Mg2Sn2As3P [C2]; r2SCAN+rVV10 shifted to the HSE06 gap; calculated onset above band gap: 0.12 eV; onset of direct absorption at 10 per μm: 2.40 eV; direct absorption at 589 nm: 5.1 per μm; efficiency of an ideal solar cell 0.5 μm thick by direct absorption: 28.2 %
Hf2RhPt [#63]; r²SCAN; volume: 18.1 Å³/atom
Y4SbAs2P [#10]; r2SCAN+rVV10; states at Fermi level with spin-orbit coupling: 0.09 per eV per atom
Y2Rh4Ge3 [#64]; r²SCAN; states at the Fermi level per eV per atom of its element (Y 4d): 0.48; states at the Fermi level per eV per atom of its element (Rh 4d): 0.41; states at the Fermi level per eV per atom of its element (Ge 4s): 0.035; states at the Fermi level per eV per atom of its element (Ge 4p): 0.32
Cd3HgSeTe3 [R3m]; HISS; calculated band gap: 1.16 eV
AgNCO [#63]; LDA (remark: doubtful: it relaxed to a cell whose proportions differ from the given one's by over 8%); lowest optical phonon at the zone centre (negative if imaginary): 19.11 cm⁻¹
Rb3Ta(O2)4 [#121], positive charge carriers (holes); r2SCAN+SOC (remark: The holes are so heavy that they may hop rather than move in bands, which the calculation assumes); Seebeck coefficient at 900 K (doping 1e+18 per cm³): 829 μV/K; Seebeck coefficient at 900 K (doping 1e+19 per cm³): 631 μV/K; Seebeck coefficient at 900 K (doping 1e+20 per cm³): 432 μV/K; Seebeck coefficient at 900 K (doping 1e+21 per cm³): 233 μV/K
LiAlP2Se6 [#5]; r2SCAN+rVV10; calculated least direct gap: 2.32 eV
CaYPt [#12]; r²SCAN; plasma frequency: 2.93 eV; rms Fermi velocity: 3.16 ×10⁵ m/s; resistivity times mean free path: 20.5 ×10⁻¹⁶ Ω m²; lowest plasma frequency: 2.55 eV; highest plasma frequency: 3.21 eV; resistivity times mean free path along best axis: 18.6 ×10⁻¹⁶ Ω m²
TiPd3Pt6 [#11]; r²SCAN; states at the Fermi level: 1.03 per eV per atom
YCu2Si2 [#139], neutral Y monovacancy, Y-rich limit; r²SCAN; unrelaxed formation energy: 4.70 eV; change of net moment: 0.0 μB
SrZn3As3 [#176]; r2SCAN+rVV10; states at the Fermi level: 0.37 per eV per atom